We ran r2SCAN+rVV10 shifted to the HSE06 gap on Rb2B2P2S9 (Pmn21) and found that its zero-frequency electronic refractive index is 2.13, its electronic dielectric constant is 4.54, its n(589 nm) is 2.21, its long-wavelength refractive-index anisotropy is 0.042, its Δn at 589 nm is 0.054 and its Abbe's number is 20. When orthorhombic HoRuSi (Pnma) is calculated with r²SCAN, the shortest Ru–Si bond length is 2.43 Å and the shortest Ho–Ru bond length is 2.91 Å. We ran HSE06+SOC on orthorhombic Sr2Bi3 (Pnna) and found that its undoped a-axis Seebeck coefficient at 300 K is -25 μV K⁻¹, its undoped a-axis Seebeck coefficient at 600 K is -41 μV K⁻¹, its undoped a-axis Seebeck coefficient at 900 K is -48 μV K⁻¹, its intrinsic Sbb(300 K) is -5 μV K⁻¹, its intrinsic Sbb(600 K) is -9 μV K⁻¹ and its intrinsic Sbb(900 K) is -12 μV K⁻¹. We ran r²SCAN on triclinic BaCuO2(O2) (P-1) and found that its max. phonon frequency is 1182 cm-1, its centroid of the phonon DOS is 332 cm-1, its equivalent Debye temperature for the first phonon frequency moment is 636 K, its largest frequency gap in the phonon band structure is 440 cm-1, its vibrational zero-point energy is 61.7 meV atom⁻¹ and its cV(298 K) is 0.446 J g⁻¹ K⁻¹. We ran r²SCAN on K4IrO6 (R-3c) and found that its computed minimum direct band gap is 0.11 eV and its computed Eg (with SOC) is 0.00 eV. We ran HSE06+SOC on electron transport in pyrochlore Ca2Sb2O7 and found that its maximum power factor divided by relaxation time at 300 K is 2.3 ×10¹⁰ W/(m K² s), its maximum power factor divided by relaxation time at 600 K is 6.3 ×10¹⁰ W/(m K² s) and its maximum power factor divided by relaxation time at 900 K is 11 ×10¹⁰ W/(m K² s). When tetragonal RuPt2Al3 (P4/mmm) is calculated with r²SCAN, the bare Drude plasma energy is 5.89 eV, the minimum unscreened plasma energy over polarizations is 4.00 eV, the lowest plasmon energy is 20.69 eV, the plasmonic figure of merit −ε′/ε″ at 633 nm is 0.37, the solar energy absorption of an opaque layer is 40 % and the visible light transmittance of a 10 nm film is 34 %. We ran HSE06 on C on As's site next to C on As's site in cubic BAs (F-43m) and found that its total magnetic moment in charge state 0 is 0 μ_B and its total magnetic moment in charge state -2 is 0 μ_B. We ran r²SCAN on monoclinic Zr5O2 (C2/c) and found that its imaginary part of the interband dielectric function at 3 eV is 15 and its imaginary part of the interband dielectric function at 5 eV is 8.5. We ran HSE06 on tetragonal Cs2HgI2F2 (I4/mmm) and found that its computed band gap is 3.1 eV. We ran r²SCAN on rhombohedral Pt5Cu3 (R-3m) and found that its elastic stiffness C11 is 381 GPa, its elastic stiffness C12 is 166 GPa, its elastic stiffness C13 is 160 GPa, its elastic stiffness C33 is 359 GPa, its elastic stiffness C44 is 69.3 GPa and its elastic stiffness C14 is 22.8 GPa. When monoclinic SrAg2Br4 (C2/m) is calculated with r2SCAN+rVV10, the shortest Ag–Br bond length is 2.64 Å and the shortest Sr–Br bond length is 3.03 Å.